Computed values

compound; space group; system; functional; remark; result
Ba₃SrBi₂S; #71; -; r²SCAN+rVV10 shifted to the HSE06 gap; -; "refractive index at long wavelengths 3.01; electronic permittivity 9.08; refractive index at 589 nm 3.65; birefringence at long wavelengths 0.167; birefringence at 589 nm 0.144; onset of direct absorption at 1 per μm 1.20 eV"
monoclinic ScOF; -; -; r2SCAN; -; "gap slope with pressure 10.2 meV/GPa; theoretical gap slope with log volume -1.58 eV; theoretical least direct gap slope with log volume -1.62 eV; hydrostatic bulk modulus 154 GPa"
Bi2CuSbO6; P21/c; N on O's site, site 4e at 0.36 0.05 0.23; r²SCAN with HSE06 band edges; further charges may be stable; emission width at 300 K (electron capture at charge 0) 0.44 eV
SrLa₆In₅; #71; -; r2SCAN; -; "plasma frequency 2.00 eV; rms Fermi velocity 2.45 ×10⁵ m/s; resistivity times mean free path 33.4 ×10⁻¹⁶ Ω m²; lowest plasma frequency 1.81 eV; highest plasma frequency 2.10 eV; resistivity times mean free path along best axis 29.9 ×10⁻¹⁶ Ω m²"
Ti₃NbIn₂; #65; -; r2SCAN; -; "electrons per atom (filled shells, Ti 3d) 2.9; band centre from the Fermi level (filled shells, Ti 3d) -1.26 eV; electrons per atom (filled shells, Nb 4d) 4.5; band centre from the Fermi level (filled shells, Nb 4d) -1.37 eV; electrons per atom (filled shells, In 5s) 1.1; band centre from the Fermi level (filled shells, In 5s) -6.15 eV"
Ag₁.₂₅Cu₀.₇₅ZnSiS₄; #7; disordered solid solution; HSE06; -; theoretical band gap with spin-orbit coupling 2.91 eV
MgZrIrAl; #216; -; r2SCAN; -; "lowest optical phonon at the zone centre (negative if imaginary) 150.8 cm⁻¹; mean lattice thermal conductivity at 300 K 7.145 W/(m K); mean lattice thermal conductivity at 300 K with a single isotope of each element 7.243 W/(m K)"
AgCuCdSnSe₄; #82; point defect Sr_Ag; HSE06; -; "transition level above valence band (+1/0) 0.61 eV; transition level below conduction band (+1/0) 0.00 eV"
FeRh2Cu; P4/mmm; -; r2SCAN; -; formation energy -0.09 eV per atom
Li₃AgSe₂; #72; -; r2SCAN; -; "field gradient Vzz (Ag) -19.9 ×10²¹ V/m²; field gradient's asymmetry (Ag) 0.21; field gradient Vzz (Se) 13.0 ×10²¹ V/m²; field gradient's asymmetry (Se) 0.15"
Rb₂MgCl₄; #139; -; r²SCAN+rVV10; -; mean electron effective mass 0.42 electron masses
Ti3Fe4SiTe2; P3m1; (11-20) surface, no spin; r²SCAN+rVV10; -; surface ionization energy 4.09 eV
Y₄ZrRh₅; #123; -; r2SCAN; -; "width of the hyperbolic range of photon energy 0.00 eV; chroma C* 12; lightness L* 71; redness a* 6; yellowness b* 11; least plasma energy over polarisations 3.72 eV"
SrAs; #189; p-type carriers; HSE06 + SOC; -; "highest power factor over relaxation time (with a coefficient of at least 100 microvolt per K, 300 K) 3.1 ×10¹⁰ W/(m K² s); highest power factor over relaxation time (with a coefficient of at least 100 microvolt per K, 600 K) 13 ×10¹⁰ W/(m K² s)"
CdNi–amorphous HfSiO₄ interface; -; -; r2SCAN; a learned potential made the glass; "work function of the parted electrode 3.90 eV; unrelaxed work of separation 0.409 J/m²"
Zr₃GeP; #63; -; r2SCAN; -; "mean Bader basin volume (Zr) 16.9 Å³; mean Bader basin volume (Ge) 26.8 Å³; mean Bader basin volume (P) 23.0 Å³"